Calculated properties

Calculations on Ga2Au2AgBa (P-3m1, No. 164) with r2SCAN yield a resistivity times mean free path along worst axis of 191 ×10⁻¹⁶ Ω m².

With r2SCAN, we obtain for IrCrCuO6 (P-31c, No. 163) a sizes of spin moments (with spin-orbit coupling, Cu) of 0.61 μB, a sizes of spin moments (with spin-orbit coupling, Cr) of 1.59 μB and a sizes of spin moments (with spin-orbit coupling, Ir) of 0.66 μB.

Calculations on amorphous Ni₅₂B₄₀P₈ with r2SCAN (remark: a learned potential made the glass) yield a harmonic heat capacity (100 K) of 0.230 J/(g K), a harmonic heat capacity (150 K) of 0.345 J/(g K), a harmonic heat capacity (200 K) of 0.426 J/(g K), a harmonic heat capacity (250 K) of 0.483 J/(g K), a harmonic heat capacity (300 K) of 0.524 J/(g K) and a harmonic heat capacity (400 K) of 0.576 J/(g K).

Calculations on OsNaBr5 (C2/c, No. 15) with r2SCAN+rVV10 yield an electron density of states mass of 9.7 m_e, an effective density of conduction states at 300 K of 7.6e+20 per cm³, a distance to the next conduction band of its spin of 0.00 eV, a hole mass of 2.7 m_e, a hole density of states mass of 3.7 m_e and an effective density of valence states at 300 K of 1.8e+20 per cm³.

With TPSSh, we obtain for BiCa4Se2I (I4/mmm, No. 139) (on the lattice of Ca4BiTe2I) a theoretical band gap of 1.93 eV.

With HSE06, we obtain for Am2LiCsO4 (Cmcm, No. 63) a theoretical band gap of 1.64 eV.

Calculations on Bi2Sn2Ba (R-3m, No. 166) with r2SCAN+rVV10 yield a states at Fermi level with spin-orbit coupling of 0.04 per eV per atom.

With r2SCAN+U+rVV10, we obtain for FeIn2Cl8 (C2/m) an electron mass (at 4° from the normal to the ab plane) of 0.63 m_e, an electron mass (along b) of 0.82 m_e and an electron mass (at 4° from a) of 0.85 m_e.